DFT results

Crystal, Symmetry, Method, Result
Ta8VC4S8, "R-3m, No. 166", DFT-r2SCAN, energy above the hull (EAH) 9 meV per atom; cohesive energy (E_coh) 6.92 eV/atom; DOS at the Fermi level 0.20 per eV per atom; γ_bare 9.9 mJ/(mol K²); theoretical density 9.13 g/cm³; formation enthalpy with spin-orbit coupling -1.083 eV/atom
La2PtAg, "P2_1/m, No. 11", DFT-r2SCAN, energy above the hull (EAH) 0.0 meV per atom; cohesive energy (E_coh) 4.89 eV/atom; DOS at the Fermi level 0.86 per eV per atom; γ_bare 8.08 mJ/(mol K²); theoretical density 8.84 g/cm³; formation enthalpy with spin-orbit coupling -0.780 eV/atom
Ta2CP, P63/mmc, DFT-r2SCAN, energy above the hull (EAH) 23 meV per atom; cohesive energy (E_coh) 7.56 eV/atom; DOS at the Fermi level 0.29 per eV per atom; γ_bare 2.76 mJ/(mol K²); theoretical density 12.48 g/cm³; formation enthalpy with spin-orbit coupling -0.828 eV/atom
Ta2NbMo, "Fm-3m, No. 225", DFT-r2SCAN, energy above the hull (EAH) 39 meV per atom; cohesive energy (E_coh) 7.07 eV/atom; DOS at the Fermi level 1.06 per eV per atom; γ_bare 9.96 mJ/(mol K²); theoretical density 13.24 g/cm³; formation enthalpy with spin-orbit coupling -0.083 eV/atom
Mg7In5, "C2/m, No. 12", DFT-r2SCAN, energy above the hull (EAH) 46 meV per atom; cohesive energy (E_coh) 2.08 eV/atom; DOS at the Fermi level 0.38 per eV per atom; γ_bare 10.8 mJ/(mol K²); theoretical density 4.46 g/cm³
SrLaBi, I4/mmm, r2SCAN+rVV10, energy above the hull (EAH) 12 meV per atom; cohesive energy (E_coh) 3.85 eV/atom; DOS at the Fermi level 0.67 per eV per atom; γ_bare 4.71 mJ/(mol K²); theoretical density 6.68 g/cm³; formation enthalpy with spin-orbit coupling -0.923 eV/atom
BaSr7, Fm-3m, DFT-r2SCAN, energy above the hull (EAH) 0.0 meV per atom; cohesive energy (E_coh) 1.83 eV/atom; DOS at the Fermi level 0.87 per eV per atom; γ_bare 16.48 mJ/(mol K²); theoretical density 2.66 g/cm³
HfPd8Al2, "Immm, No. 71", DFT-r2SCAN, energy above the hull (EAH) 55 meV per atom; cohesive energy (E_coh) 4.95 eV/atom; DOS at the Fermi level 0.33 per eV per atom; γ_bare 8.7 mJ/(mol K²); theoretical density 10.62 g/cm³; formation enthalpy with spin-orbit coupling -0.732 eV/atom
YbNp(PO4)2, C2, DFT-r2SCAN, energy above the hull (EAH) 26 meV per atom; cohesive energy (E_coh) 6.07 eV/atom; DOS at the Fermi level 0.88 per eV per atom; γ_bare 25.0 mJ/(mol K²); theoretical density 6.68 g/cm³
Ti2MoSi, "P4/mmm, No. 123", DFT-r2SCAN, energy above the hull (EAH) 57 meV per atom; cohesive energy (E_coh) 5.44 eV/atom; DOS at the Fermi level 0.38 per eV per atom; γ_bare 3.56 mJ/(mol K²); theoretical density 6.10 g/cm³
LaCr4N4, "I4/m, No. 87", DFT-r2SCAN, energy above the hull (EAH) 76 meV per atom; cohesive energy (E_coh) 4.95 eV/atom; DOS at the Fermi level 0.18 per eV per atom; γ_bare 3.87 mJ/(mol K²); theoretical density 6.64 g/cm³
Ba2Au4Ge3As, "P-4m2, No. 115", DFT-r2SCAN, energy above the hull (EAH) 71 meV per atom; cohesive energy (E_coh) 3.77 eV/atom; DOS at the Fermi level 0.44 per eV per atom; γ_bare 10.5 mJ/(mol K²); theoretical density 9.82 g/cm³; formation enthalpy with spin-orbit coupling -0.559 eV/atom